Simulation summary

Pd8BiP2 (space group C2/m) by r2SCAN meta-GGA -> energy above the ground-state hull 18 meV/atom, cohesive energy 4.23 eV per atom, N(E_F) 0.38 per eV per atom, band-structure Sommerfeld coefficient γ_band 9.9 mJ/(mol K²), D_calc 10.72 g cm⁻³, formation energy per atom including spin-orbit coupling -0.408 eV per atom
In₂CuRh₄Cr (space group P4/mmm) by r2SCAN meta-GGA -> energy above the ground-state hull 28 meV/atom, cohesive energy 4.53 eV per atom, N(E_F) 0.53 per eV per atom, band-structure Sommerfeld coefficient γ_band 9.92 mJ/(mol K²), D_calc 10.57 g cm⁻³
La5TeS4 (space group Immm) by r²SCAN+rVV10 -> energy above the ground-state hull 53 meV/atom, cohesive energy 5.88 eV per atom, N(E_F) 0.57 per eV per atom, band-structure Sommerfeld coefficient γ_band 13.3 mJ/(mol K²), D_calc 5.86 g cm⁻³, formation energy per atom including spin-orbit coupling -2.287 eV per atom
SnSc₆Se₄ (space group Cmcm) by r2SCAN meta-GGA -> energy above the ground-state hull 40 meV/atom, cohesive energy 4.89 eV per atom, N(E_F) 0.64 per eV per atom, band-structure Sommerfeld coefficient γ_band 16.6 mJ/(mol K²), D_calc 4.93 g cm⁻³, formation energy per atom including spin-orbit coupling -1.477 eV per atom
CaIrGa (space group Imma) by r2SCAN meta-GGA -> energy above the ground-state hull 41 meV/atom, cohesive energy 4.65 eV per atom, N(E_F) 0.43 per eV per atom, band-structure Sommerfeld coefficient γ_band 3.06 mJ/(mol K²), D_calc 9.24 g cm⁻³, formation energy per atom including spin-orbit coupling -0.620 eV per atom
AlPd₂Sr (space group P6₃/mmc) by r2SCAN meta-GGA -> energy above the ground-state hull 23 meV/atom, cohesive energy 4.17 eV per atom, N(E_F) 0.42 per eV per atom, band-structure Sommerfeld coefficient γ_band 3.96 mJ/(mol K²), D_calc 6.18 g cm⁻³
Cu₄Ni₂Y₃ (space group C2/m) by r2SCAN meta-GGA -> energy above the ground-state hull 26 meV/atom, cohesive energy 4.40 eV per atom, N(E_F) 0.69 per eV per atom, band-structure Sommerfeld coefficient γ_band 14.67 mJ/(mol K²), D_calc 6.63 g cm⁻³
YMn3Ge2 (space group C2/m) by r2SCAN meta-GGA -> energy above the ground-state hull 25 meV/atom, cohesive energy 4.06 eV per atom, N(E_F) 0.68 per eV per atom, band-structure Sommerfeld coefficient γ_band 9.60 mJ/(mol K²), D_calc 6.33 g cm⁻³
InZnCo (space group Pmmm) by r2SCAN meta-GGA -> energy above the ground-state hull 90 meV/atom, cohesive energy 2.83 eV per atom, N(E_F) 0.28 per eV per atom, band-structure Sommerfeld coefficient γ_band 2.01 mJ/(mol K²), D_calc 7.78 g cm⁻³
Zr₂HfAs₃ (space group Immm) by r2SCAN meta-GGA -> energy above the ground-state hull 73 meV/atom, cohesive energy 5.59 eV per atom, N(E_F) 0.46 per eV per atom, band-structure Sommerfeld coefficient γ_band 6.48 mJ/(mol K²), D_calc 8.05 g cm⁻³, formation energy per atom including spin-orbit coupling -1.200 eV per atom
AlLaBa (space group Cmcm) by r2SCAN meta-GGA -> energy above the ground-state hull 76 meV/atom, cohesive energy 3.42 eV per atom, N(E_F) 0.81 per eV per atom, band-structure Sommerfeld coefficient γ_band 5.73 mJ/(mol K²), D_calc 3.99 g cm⁻³
Ti₂ZrSb₃ (space group Pmc2₁) by r2SCAN meta-GGA -> energy above the ground-state hull 63 meV/atom, cohesive energy 4.37 eV per atom, N(E_F) 0.39 per eV per atom, band-structure Sommerfeld coefficient γ_band 5.52 mJ/(mol K²), D_calc 6.73 g cm⁻³, formation energy per atom including spin-orbit coupling -0.588 eV per atom
MgAu4Zn2 (space group I4/mmm) by r2SCAN meta-GGA -> energy above the ground-state hull 68 meV/atom, cohesive energy 2.89 eV per atom, N(E_F) 0.26 per eV per atom, band-structure Sommerfeld coefficient γ_band 4.34 mJ/(mol K²), D_calc 12.69 g cm⁻³, formation energy per atom including spin-orbit coupling -0.276 eV per atom
La₈SiBi₅ (space group I-4) by r²SCAN+rVV10 -> energy above the ground-state hull 29 meV/atom, cohesive energy 4.74 eV per atom, N(E_F) 0.81 per eV per atom, band-structure Sommerfeld coefficient γ_band 26.7 mJ/(mol K²), D_calc 7.79 g cm⁻³, formation energy per atom including spin-orbit coupling -1.054 eV per atom
CdHgTi₄N₂ (space group P-6m2) by r2SCAN meta-GGA -> energy above the ground-state hull 0.0 meV/atom, cohesive energy 4.86 eV per atom, N(E_F) 0.47 per eV per atom, band-structure Sommerfeld coefficient γ_band 8.88 mJ/(mol K²), D_calc 7.77 g cm⁻³, formation energy per atom including spin-orbit coupling -1.140 eV per atom
NaCl-type ZnSe by r2SCAN meta-GGA -> energy above the ground-state hull 319 meV/atom, cohesive energy 2.53 eV per atom, N(E_F) 0.23 per eV per atom, band-structure Sommerfeld coefficient γ_band 1.08 mJ/(mol K²), D_calc 6.38 g cm⁻³; vs observed: ZnSe (F-43m): cohesive energy 124.5 kcal/mol; ZnSe (zincblende, F-43m): density 5.27 g/cm³
Sn₂IrRuSr (space group P4/nmm) by r2SCAN meta-GGA -> energy above the ground-state hull 92 meV/atom, cohesive energy 4.74 eV per atom, N(E_F) 0.63 per eV per atom, band-structure Sommerfeld coefficient γ_band 7.40 mJ/(mol K²), D_calc 9.16 g cm⁻³, formation energy per atom including spin-orbit coupling -0.383 eV per atom
Sc₆As₅Te (space group C2/m) by r2SCAN meta-GGA -> energy above the ground-state hull 14 meV/atom, cohesive energy 4.97 eV per atom, N(E_F) 0.20 per eV per atom, band-structure Sommerfeld coefficient γ_band 5.6 mJ/(mol K²), D_calc 5.02 g cm⁻³, formation energy per atom including spin-orbit coupling -1.570 eV per atom
Zn₄AuPd₃Sr₂ (space group P-4m2) by r2SCAN meta-GGA -> energy above the ground-state hull 46 meV/atom, cohesive energy 3.09 eV per atom, N(E_F) 0.35 per eV per atom, band-structure Sommerfeld coefficient γ_band 8.3 mJ/(mol K²), D_calc 7.88 g cm⁻³, formation energy per atom including spin-orbit coupling -0.573 eV per atom
Sr2Pt2Au (space group Immm) by r2SCAN meta-GGA -> energy above the ground-state hull 18 meV/atom, cohesive energy 4.56 eV per atom, N(E_F) 0.32 per eV per atom, band-structure Sommerfeld coefficient γ_band 3.75 mJ/(mol K²), D_calc 10.64 g cm⁻³, formation energy per atom including spin-orbit coupling -0.849 eV per atom
IrNiCo (space group Imm2) by r2SCAN meta-GGA -> energy above the ground-state hull 63 meV/atom, cohesive energy 5.46 eV per atom, N(E_F) 0.99 per eV per atom, band-structure Sommerfeld coefficient γ_band 6.99 mJ/(mol K²), D_calc 14.16 g cm⁻³, formation energy per atom including spin-orbit coupling 0.034 eV per atom
Al₄ZnLa₅ (space group P4/mmm) by r2SCAN meta-GGA -> energy above the ground-state hull 71 meV/atom, cohesive energy 3.92 eV per atom, N(E_F) 0.62 per eV per atom, band-structure Sommerfeld coefficient γ_band 14.5 mJ/(mol K²), D_calc 5.24 g cm⁻³
Ga₆Co₆Y (space group Immm) by r2SCAN meta-GGA -> energy above the ground-state hull 0.0 meV/atom, cohesive energy 4.12 eV per atom, N(E_F) 0.48 per eV per atom, band-structure Sommerfeld coefficient γ_band 14.8 mJ/(mol K²), D_calc 8.00 g cm⁻³
Al₇Ga₄Mg₃ (space group C2/m) by r2SCAN meta-GGA -> energy above the ground-state hull 68 meV/atom, cohesive energy 2.99 eV per atom, N(E_F) 0.30 per eV per atom, band-structure Sommerfeld coefficient γ_band 9.9 mJ/(mol K²), D_calc 3.53 g cm⁻³